First-principles data

r2SCAN gives Mg$_{6}$Rh$_{5}$Bi [Immm] a closest Mg–Rh contact distance of 2.61 Å and a closest Mg–Bi contact distance of 2.94 Å. r2SCAN+U gives fluorite-type MnF$_{2}$ a closest Mn–F contact distance of 2.24 Å. r2SCAN+rVV10 predicts that BaHCl$_{3}$ [P2$_{1}$/c] has a closest H–Cl contact distance of 1.38 Å and a closest Ba–Cl contact distance of 3.03 Å. r2SCAN gives Sr$_{2}$Ca$_{6}$Pd [Fm$\bar{3}$m] a closest Ca–Pd contact distance of 2.85 Å and a closest Sr–Ca contact distance of 4.06 Å. r2SCAN predicts that Ra$_{2}$Eu(BO$_{3}$)$_{2}$ [C2/m] has a closest B–O contact distance of 1.39 Å, a closest Eu–O contact distance of 2.46 Å and a closest Ra–O contact distance of 2.87 Å. r2SCAN predicts that Sc$_{4}$AuC$_{2}$S [P$\bar{6}$m2] has a closest Sc–C contact distance of 2.30 Å, a closest Sc–S contact distance of 2.65 Å and a closest Sc–Au contact distance of 2.91 Å. r2SCAN+rVV10 gives Tl$_{3}$CdBr$_{6}$ [P2$_{1}$/c] a closest Cd–Br contact distance of 2.74 Å and a closest Tl–Br contact distance of 2.94 Å. r2SCAN predicts that Be$_{3}$(AsO$_{4}$)$_{2}$ [C2/c] has a closest Be–O contact distance of 1.56 Å and a closest As–O contact distance of 1.65 Å. r2SCAN+rVV10 predicts that Cs$_{3}$Bi$_{2}$PuS$_{6}$ [C2/m] has a closest Pu–S contact distance of 2.82 Å, a closest Bi–S contact distance of 2.85 Å and a closest Cs–S contact distance of 3.46 Å. r2SCAN predicts that CaSc$_{2}$Au$_{4}$Zn [R$\bar{3}$m] has a closest Au–Zn contact distance of 2.67 Å, a closest Sc–Au contact distance of 2.82 Å and a closest Ca–Au contact distance of 3.09 Å. r2SCAN+rVV10 gives Na$_{3}$Er$_{2}$TmTe$_{6}$ [C2/m] a closest Tm–Te contact distance of 3.04 Å, a closest Er–Te contact distance of 3.05 Å and a closest Na–Te contact distance of 3.20 Å. r2SCAN+rVV10 gives TlCuPdCl$_{6}$ [C2] a closest Cu–Cl contact distance of 2.27 Å, a closest Pd–Cl contact distance of 2.33 Å and a closest Tl–Cl contact distance of 3.06 Å. r2SCAN+rVV10 predicts that La$_{4}$SiAsTe$_{2}$ [P2/m] has a closest La–Si contact distance of 3.04 Å, a closest La–As contact distance of 3.07 Å and a closest La–Te contact distance of 3.27 Å. r2SCAN gives VNi$_{6}$Sb [P4/mmm] a Ni–Ni nearest-neighbor distance of 2.46 Å, a closest V–Ni contact distance of 2.46 Å and a closest Ni–Sb contact distance of 2.55 Å. r2SCAN gives La$_{2}$ScIn [P2$_{1}$/m] a closest Sc–In contact distance of 3.05 Å, a closest La–Sc contact distance of 3.38 Å and a La–La nearest-neighbor distance of 3.41 Å. r2SCAN gives Cr$_{2}$Ir$_{3}$Zn [P4/mmm] a closest Cr–Ir contact distance of 2.60 Å and a closest Ir–Zn contact distance of 2.67 Å. r2SCAN gives RhSn [P6$_{3}$/mmc] a closest Rh–Sn contact distance of 2.68 Å. r2SCAN predicts that CaPd$_{3}$Ge$_{2}$ [C2/m] has a closest Pd–Ge contact distance of 2.44 Å, a closest Ca–Ge contact distance of 3.08 Å and a closest Ca–Pd contact distance of 3.12 Å. r2SCAN gives Co$_{2}$Si [Pbcm] a closest Co–Si contact distance of 2.28 Å. r2SCAN predicts that PtAg$_{4}$ [C2/m] has an Ag–Ag nearest-neighbor distance of 2.84 Å and a closest Pt–Ag contact distance of 2.85 Å. r2SCAN gives LaRhPdGa$_{2}$ [P4/nmm] a closest Rh–Ga contact distance of 2.49 Å, a closest Pd–Ga contact distance of 2.53 Å and a closest La–Rh contact distance of 3.25 Å. r2SCAN+U predicts that CoTaO4 [C2/m] has a closest Ta–O contact distance of 1.79 Å and a closest Co–O contact distance of 1.85 Å. r2SCAN gives AgRuF$_{6}$ [R$\bar{3}$] a closest Ru–F contact distance of 1.88 Å and a closest Ag–F contact distance of 2.38 Å. r2SCAN gives Pd2CuAu3 [Cmmm] a closest Cu–Au contact distance of 2.72 Å and a closest Pd–Au contact distance of 2.75 Å.